orthorhombic ZnCdCa in Imm2 was studied in r2SCAN, where its volume of the unit cell (12 atoms) equals 280.3 Å³.

Within PBEsol, SrHfO3 in P4/mbm is found to have a conventional cell volume of 135.0 Å³ and a number of atoms in the cell of 10.

Within PET-OMat-S (machine-learned potential), tetragonal Co2RhTi3 in P4/mmm is found to have a cell volume V of 83.12 Å³, a number of formula units Z of 1 and a volume per atom of 13.85 Å³.

rhombohedral Zn4BeS5 in R3m was studied in r2SCAN, where its unit-cell volume (hexagonal axes) equals 556.6 Å³ and its number of atoms in the cell equals 30.

Within PBE, orthorhombic Ti6CN5 in Cmmm is found to have a conventional cell volume (24 atoms) of 232.0 Å³.

rhombohedral ordered Sr0.5Ca0.5S in R-3m was studied in r2SCAN, where its conventional cell volume (hexagonal axes) equals 304.6 Å³, its number of atoms in the cell equals 12 and its volume per atom equals 25.39 Å³.

Within r2SCAN, orthorhombic GaPt3Ni in Cmcm is found to have a cell volume V (Z = 4) of 281.6 Å³.

rhombohedral Ir3CoTa2 in R-3m was studied in SevenNet-0 (machine-learned potential), where its unit cell volume (hexagonal axes) equals 270.0 Å³ and its number of atoms in the cell equals 18.